According to DFT-r2SCAN, MgCoIn2 (space group No. 44) has a Co quadrupolar coupling magnitude of 63.7 MHz and a max. NQR freq. (Co) of 13.6 MHz. According to r2SCAN+U, Cu2GaF6 (space group No. 58) has a Ga quadrupolar coupling magnitude of 8.52 MHz and a max. NQR freq. (Ga) of 4.29 MHz. According to r2SCAN+rVV10, LiAg2IBr6 (space group No. 1) has an I quadrupolar coupling magnitude of 2450 MHz and a max. NQR freq. (I) of 733 MHz. According to DFT-r2SCAN, IrPtZnGa (space group Pmmm) has a Ga quadrupolar coupling magnitude of 14.8 MHz and a max. NQR freq. (Ga) of 7.46 MHz.